First-principles data

Task: estimate the HSE06 result for a neutral Zr-on-Si antisite (site 4 of 4) in Zr3NbSi4C8 in Pm (32-atom cell) (remark: doubtful: the average over energy may be far from the value at the Fermi level itself, and can even change the other way).
Answer: density of states within about 0.4 eV of the Fermi level 0.146 states/eV per atom